r2SCAN+U predicts that Sr<sub>2</sub>CrTiO<sub>6</sub> (C2/m, No. 12) has an elastic tensor component C<sub>11</sub> of 325 GPa, an elastic tensor component C<sub>12</sub> of 117 GPa, an elastic tensor component C<sub>13</sub> of 109 GPa, an elastic tensor component C<sub>22</sub> of 348 GPa, an elastic tensor component C<sub>23</sub> of 107 GPa and an elastic tensor component C<sub>33</sub> of 354 GPa.
r2SCAN meta-GGA predicts that Ba<sub>3</sub>Zn<sub>2</sub>Ga<sub>3</sub> (C2/m, No. 12) has an elastic tensor component C<sub>46</sub> of -1.4 GPa.
r2SCAN meta-GGA predicts that BiTiSe<sub>2</sub> (C2/c, No. 15) has an elastic tensor component C<sub>11</sub> of 151 GPa, an elastic tensor component C<sub>12</sub> of 34.7 GPa, an elastic tensor component C<sub>13</sub> of 40.4 GPa, an elastic tensor component C<sub>22</sub> of 90.1 GPa, an elastic tensor component C<sub>23</sub> of 27.7 GPa and an elastic tensor component C<sub>33</sub> of 88.7 GPa.
r2SCAN meta-GGA gives SrNi<sub>4</sub>C<sub>2</sub> (Cmmm, No. 65) an elastic tensor component C<sub>44</sub> of 46.8 GPa, an elastic tensor component C<sub>55</sub> of 81.3 GPa and an elastic tensor component C<sub>66</sub> of 47.6 GPa.
r2SCAN meta-GGA gives Ca<sub>2</sub>Pd<sub>3</sub>Bi<sub>2</sub> (C2/m, No. 12) an elastic tensor component C<sub>46</sub> of 3.2 GPa.
r2SCAN meta-GGA gives Y<sub>3</sub>ZnAl<sub>3</sub>Si<sub>2</sub> (P-62m, No. 189) an elastic tensor component C<sub>11</sub> of 145 GPa, an elastic tensor component C<sub>12</sub> of 56.2 GPa, an elastic tensor component C<sub>13</sub> of 60.2 GPa, an elastic tensor component C<sub>33</sub> of 158 GPa and an elastic tensor component C<sub>44</sub> of 78.0 GPa.
r2SCAN+rVV10 predicts that CaYCuTeSe2 (Cmcm) (remark: elastically unstable) has an elastic tensor component C<sub>11</sub> of 124 GPa, an elastic tensor component C<sub>12</sub> of 29.7 GPa, an elastic tensor component C<sub>13</sub> of 14.3 GPa, an elastic tensor component C<sub>22</sub> of 69.3 GPa, an elastic tensor component C<sub>23</sub> of 27.7 GPa and an elastic tensor component C<sub>33</sub> of 90.0 GPa.
r2SCAN meta-GGA gives Cd2GeAs4 (Pnma) an elastic tensor component C<sub>44</sub> of 22.0 GPa, an elastic tensor component C<sub>55</sub> of 22.9 GPa and an elastic tensor component C<sub>66</sub> of 16.2 GPa.
r2SCAN meta-GGA gives In<sub>2</sub>Si<sub>2</sub>O<sub>7</sub> (C2/m, No. 12) an elastic tensor component C<sub>11</sub> of 295 GPa, an elastic tensor component C<sub>12</sub> of 112 GPa, an elastic tensor component C<sub>13</sub> of 131 GPa, an elastic tensor component C<sub>22</sub> of 237 GPa, an elastic tensor component C<sub>23</sub> of 144 GPa and an elastic tensor component C<sub>33</sub> of 251 GPa.
r2SCAN meta-GGA predicts that NaAsS<sub>2</sub> (P2<sub>1</sub>/c, No. 14) has an elastic tensor component C<sub>44</sub> of 8.0 GPa, an elastic tensor component C<sub>55</sub> of 5.5 GPa, an elastic tensor component C<sub>66</sub> of 6.8 GPa, an elastic tensor component C<sub>15</sub> of -0.5 GPa, an elastic tensor component C<sub>25</sub> of -5.9 GPa and an elastic tensor component C<sub>35</sub> of -2.8 GPa.
r2SCAN+rVV10 and r2SCAN gives W3MoS8 (P-6m2) an elastic tensor component C<sub>11</sub> of 250 GPa, an elastic tensor component C<sub>12</sub> of 59.9 GPa, an elastic tensor component C<sub>13</sub> of 10.1 GPa, an elastic tensor component C<sub>33</sub> of 48.9 GPa and an elastic tensor component C<sub>44</sub> of 15.8 GPa.
r2SCAN meta-GGA predicts that ScHf<sub>2</sub>NbCo<sub>8</sub> (R3m, No. 160) has an elastic tensor component C<sub>11</sub> of 292 GPa, an elastic tensor component C<sub>12</sub> of 125 GPa, an elastic tensor component C<sub>13</sub> of 112 GPa, an elastic tensor component C<sub>33</sub> of 314 GPa, an elastic tensor component C<sub>44</sub> of 73.9 GPa and an elastic tensor component C<sub>14</sub> of -19.2 GPa.